First-principles data

## CuTlNaBr3 in P2_1/m, no. 11
r²SCAN+rVV10 shifted to the HSE06 gap results
direct optical absorption onset E_onset at 1 μm⁻¹: 3.56 eV
theoretical offset of the absorption onset above the band gap: 0.09 eV
direct optical absorption onset E_onset at 10 μm⁻¹: 4.53 eV
absorption coefficient at 589 nm from direct transitions: 0.00 per μm
η_max of an ideal 0.5 μm thick solar cell (direct transitions only): 1.0 %

## LaInMo2O8 in P-3m1
r²SCAN+U shifted to the HSE06 gap results
direct optical absorption onset E_onset at 1 μm⁻¹: 4.08 eV
theoretical offset of the absorption onset above the band gap: 0.02 eV
direct optical absorption onset E_onset at 10 μm⁻¹: 4.40 eV
absorption coefficient at 589 nm from direct transitions: 0.00 per μm
η_max of an ideal 0.5 μm thick solar cell (direct transitions only): 0.0 %

## lithium dihydrogen phosphite in Pna2_1, no. 33
r²SCAN shifted to the HSE06 gap results
direct optical absorption onset E_onset at 1 μm⁻¹: 8.95 eV
theoretical offset of the absorption onset above the band gap: 0.01 eV
direct optical absorption onset E_onset at 10 μm⁻¹: 9.14 eV
absorption coefficient at 589 nm from direct transitions: 0.00 per μm
η_max of an ideal 0.5 μm thick solar cell (direct transitions only): 0.0 %

## BiHF10B2 in P2_1/m, no. 11
r²SCAN shifted to the HSE06 gap with spin–orbit coupling results
direct optical absorption onset E_onset at 1 μm⁻¹: 5.95 eV
theoretical offset of the absorption onset above the band gap: 0.02 eV
direct optical absorption onset E_onset at 10 μm⁻¹: 5.96 eV
absorption coefficient at 589 nm from direct transitions: 0.00 per μm
η_max of an ideal 0.5 μm thick solar cell (direct transitions only): 0.0 %

## CdTl2RbCl5 in Immm, no. 71
r²SCAN+rVV10 shifted to the HSE06 gap results
direct optical absorption onset E_onset at 1 μm⁻¹: 4.19 eV
theoretical offset of the absorption onset above the band gap: 0.14 eV
direct optical absorption onset E_onset at 10 μm⁻¹: 5.03 eV
absorption coefficient at 589 nm from direct transitions: 0.00 per μm
η_max of an ideal 0.5 μm thick solar cell (direct transitions only): 0.0 %

## GeSiS3 in P2_1/c, no. 14
r²SCAN+rVV10 shifted to the HSE06 gap results
direct optical absorption onset E_onset at 1 μm⁻¹: 3.18 eV
theoretical offset of the absorption onset above the band gap: 0.29 eV
direct optical absorption onset E_onset at 10 μm⁻¹: 3.78 eV
absorption coefficient at 589 nm from direct transitions: 0.00 per μm
η_max of an ideal 0.5 μm thick solar cell (direct transitions only): 3.5 %

## InKBr3 in P-3, no. 147
r²SCAN+rVV10 shifted to the HSE06 gap results
direct optical absorption onset E_onset at 1 μm⁻¹: 3.39 eV
theoretical offset of the absorption onset above the band gap: 0.06 eV
direct optical absorption onset E_onset at 10 μm⁻¹: 3.77 eV
absorption coefficient at 589 nm from direct transitions: 0.00 per μm
η_max of an ideal 0.5 μm thick solar cell (direct transitions only): 1.7 %

## BaV2P4O14 in P-1, no. 2
r²SCAN+U shifted to the HSE06 gap results
direct optical absorption onset E_onset at 1 μm⁻¹: 3.31 eV
theoretical offset of the absorption onset above the band gap: 0.07 eV
direct optical absorption onset E_onset at 10 μm⁻¹: 5.48 eV
absorption coefficient at 589 nm from direct transitions: 0.00 per μm
η_max of an ideal 0.5 μm thick solar cell (direct transitions only): 1.7 %

## RuBa2K3O6 in C2/m, no. 12
r²SCAN shifted to the HSE06 gap results
direct optical absorption onset E_onset at 1 μm⁻¹: 3.04 eV
theoretical offset of the absorption onset above the band gap: 0.09 eV
direct optical absorption onset E_onset at 10 μm⁻¹: 3.11 eV
absorption coefficient at 589 nm from direct transitions: 0.00 per μm
η_max of an ideal 0.5 μm thick solar cell (direct transitions only): 2.8 %

## C13H18N2O2S in P-1
r²SCAN+rVV10 shifted to the HSE06 gap results
direct optical absorption onset E_onset at 1 μm⁻¹: 4.68 eV
theoretical offset of the absorption onset above the band gap: 0.05 eV
direct optical absorption onset E_onset at 10 μm⁻¹: 4.83 eV
absorption coefficient at 589 nm from direct transitions: 0.00 per μm
η_max of an ideal 0.5 μm thick solar cell (direct transitions only): 0.0 %

## C11H7NO6 in P-1, no. 2
r²SCAN+rVV10 shifted to the HSE06 gap results
direct optical absorption onset E_onset at 1 μm⁻¹: 2.97 eV
theoretical offset of the absorption onset above the band gap: 0.04 eV
direct optical absorption onset E_onset at 10 μm⁻¹: 3.14 eV
absorption coefficient at 589 nm from direct transitions: 0.00 per μm
η_max of an ideal 0.5 μm thick solar cell (direct transitions only): 4.8 %

## AlScMgO4 in R3m, no. 160
r²SCAN shifted to the HSE06 gap results
direct optical absorption onset E_onset at 1 μm⁻¹: 6.19 eV
theoretical offset of the absorption onset above the band gap: 0.07 eV
direct optical absorption onset E_onset at 10 μm⁻¹: 6.36 eV
absorption coefficient at 589 nm from direct transitions: 0.00 per μm
η_max of an ideal 0.5 μm thick solar cell (direct transitions only): 0.0 %